Computed values

HSE06 gives Ac2FeRhO6 (P21/c, #14) a theoretical smallest direct band-gap energy Eg,dir of 2.88 eV and a bandgap calculated with spin–orbit coupling (SOC) of 2.75 eV.

r2SCAN with HSE06 band edges predicts that a vacant Mg site in magnesium sulfide (F-43m, #216) (at the defect's most favorable μ limit) has a formation energy (EF = Eg/2) of 2.08 eV.

r²SCAN gives Al3Sn(BO3)4 (R32, #155) a total magnetic moment per atom of 0.00 Bohr magnetons per atom.

r²SCAN gives Y4AlGe8 (Pmm2, #25) a formation energy of -0.58 eV/atom.

r²SCAN predicts that LaAg2F11 (Ibam, #72) has a cell volume per atom of 16.3 Å³ per atom.

r2SCAN+rVV10 gives KTlCuCl3 (Cmcm, #63) a formation energy of -1.38 eV/atom.

RPBE predicts that a (10-14)-oriented surface of Hf5NbC6 (P-3m1, #164) has a DFT (RPBE) adsorption energy for H* of -0.38 eV.

LDA gives RbAuCl4 (P21/c) a CBM effective mass of 0.74 m_e.

r²SCAN gives K2MgF4 (I4/mmm) an elastic modulus c11 of 107 GPa, an elastic modulus c12 of 27.7 GPa, an elastic modulus c13 of 28.6 GPa, an elastic modulus c33 of 98.2 GPa, an elastic modulus c44 of 18.9 GPa and an elastic modulus c66 of 36.2 GPa.

r2SCAN+rVV10 gives Ba2BiAs2 (Immm, #71) an unsigned quadrupole coupling constant (QCC) of Bi of 1300 MHz, a highest Bi NQR frequency of 217 MHz, a Vzz(As) of 23.8 ×10²¹ V/m², an arsenic electric field gradient (EFG) asymmetry parameter of 0.93, an unsigned quadrupole coupling constant (QCC) of As of 179 MHz and a highest As NQR frequency of 102 MHz.

r²SCAN gives calcite-type ytterbium borate (600 K) a phonon thermal conductivity of 2.9 W m-1 K-1, a lattice thermal conductivity κl in the absence of isotopic disorder of 2.9 W m-1 K-1, a lattice thermal conductivity at a crystallite size of 100 nm of 2.4 W m-1 K-1, a thermal diffusivity of the lattice of 0.92 mm²/s, a CV/V of 3.11 MJ/(m³ K) and a heat-capacity-weighted phonon–phonon linewidth in per cent of frequency of 4.2.

r²SCAN predicts that a (11-22)-oriented surface of Gd5Ge3C (P63/mcm, #193) has a specific surface energy of 1.11 J/m^2.

r²SCAN predicts that a (210)-oriented surface of TlBa2NbO6 (Fm-3m, #225) has a valence band maximum below the vacuum level of 5.30 eV.

DD-RSH-CAM gives a vacant O site in orthorhombic perovskite calcium zirconate (on the 4c site with fractional coordinates (0.46, 0.25, 0.61)) (remark: further charges may be stable) a zero-phonon transition energy for hole capture by the q = +1 defect of 4.54 eV, an E_rel (h⁺ capture at q = +1) of 1.11 eV, a ⟨ħω⟩ (h⁺ capture, initial q = +1) of 58 meV, a lower bound on the Huang–Rhys factor S for hole capture in charge state +1 of 19.0, a classical nonradiative hole-trapping barrier (defect charge +1 before capture) of 2.66 eV and a free-to-bound emission peak (radiative hole capture, initial q = +1) of 3.43 eV.

r²SCAN predicts that BaPb2SrO4 (Cmmm) has a cell volume per atom of 18.4 Å³ per atom.

PBEsol gives IrCuSi2 (C2/c, #15) a ρ of 9.22 g cm⁻³ and a DOS(EF) of 0.16 per eV per atom.

r²SCAN predicts that RhIrPt (I4mm, #107) has a Fermi-level DOS projected onto Rh 4d orbitals (per eV per Rh atom) of 1.47, a Fermi-level DOS projected onto Ir 5d orbitals (per eV per Ir atom) of 1.49 and a Fermi-level DOS projected onto Pt 5d orbitals (per eV per Pt atom) of 0.89.

r²SCAN gives CmIO5 (C2/c, #15) a Vzz(I) of 28.1 ×10²¹ V/m², an iodine electric field gradient (EFG) asymmetry parameter of 0.50, an unsigned quadrupole coupling constant (QCC) of I of 468 MHz and a highest I NQR frequency of 134 MHz.

r²SCAN gives the (10-10) surface of MgLaZn (P-62m) (19.1 Å film) an E_vac − EF of 2.72 eV.

PBEsol+SOC predicts that Zr3PtCu2Al3 (P-62m) has a room-temperature resistivity of 58.0 μΩ-cm.

r²SCAN gives Er3Cu4Sn4 (Immm, #71) a bare intraband plasma frequency ħω_p of 3.22 eV, a minimum principal-axis bare plasma energy ħω_p,min of 2.56 eV, a lowest bulk plasmon energy of 14.34 eV, an absorptance averaged over the solar spectrum in the opaque limit of 49 %, a fraction of daylight transmitted by a 10-nm-thick film of 24 % and a bandwidth of hyperbolic dispersion of 0.00 eV.

r2SCAN+U predicts that infinite-layer SrFeO2 has a Sr RMS displacement per axis at 298 K of 0.076 angstrom, a Fe RMS displacement per axis at 298 K of 0.071 angstrom and an O RMS displacement per axis at 298 K of 0.089 angstrom.

PET-OMat-S (machine-learned potential) predicts that ordered Ge0.5Sn0.5PbC (P3m1, #156) (remark: without LO-TO splitting) has a highest Γ-point phonon frequency of 573 cm^-1.

r2SCAN+rVV10 predicts that Cs3AcO3 (Imma, #74) has an electron m* (∥ c) of 0.41 m_e, a me* along b of 0.42 m_e and an electron effective mass me* along the a direction of 0.50 m_e.